DFT (r2SCAN) gives Cu2ZnSnSe4 [I-42m] a Cv (T = 50 K) of 74.4 J/(mol K), a Cv (T = 100 K) of 140.0 J/(mol K), a Cv (T = 200 K) of 180.8 J/(mol K), a Cv (T = 298 K) of 190.4 J/(mol K), a Cv (T = 600 K) of 197.6 J/(mol K) and a Cv (T = 1000 K) of 198.4 J/(mol K).